First-principles data

At the r2SCAN+rVV10 level, monoclinic thallium silver neptunium sulfide Tl3AgNp2S6 in C2/m, #12 shows a cell volume per atom of 25.5 Å3/atom.

According to r2SCAN meta-GGA, orthorhombic Ag-Zn compound Ag3Zn5(001) surface in Cmmm, #65 (outermost layer Ag2Zn2, subsurface AgZn3) has a work function φ of 4.62 eV.

According to r2SCAN meta-GGA, monoclinic Pd-Sn-Bi compound Pd8SnBi2 in C2/m, #12 has a bulk elastic modulus of 130 GPa.

At the r2SCAN+U level, hexagonal CsNiF3 in P63/mmc, #194 shows a magnetisation μ0M of 0.27 T. Experiment gives CsNiF3 (phase not stated) a saturation moment per atom of 0.12 μB (4.2 K, not the form ordering near 2.7 K).

According to r2SCAN with HSE06 band edges, Sb incorporated on the Ge sublattice in hexagonal Dy3AgGeS7 in P63, #173 has a full width at half maximum of the emission band at room temperature for hole capture at charge 0 of 0.40 eV.

According to r2SCAN+rVV10, triclinic C8H9Cl2NO4 in P-1, #2 has an elastic modulus c24 of 0.0 GPa, an elastic modulus c25 of -0.7 GPa, an elastic modulus c26 of 3.7 GPa, an elastic modulus c34 of -3.6 GPa, an elastic modulus c35 of 2.5 GPa and an elastic modulus c36 of 1.9 GPa.

At the r2SCAN meta-GGA level, rhombohedral Sc-Pd-Ga compound Sc4Pd3Ga in R-3m, #166 shows a DOS(EF) of 0.52 per eV per atom.

At the HSE06 hybrid DFT level, diffusion of interstitial He in wurtzite ZnO (neutral) (remark: this method missed its lab check) shows a migration barrier along [0 0 1] of 0.93 eV.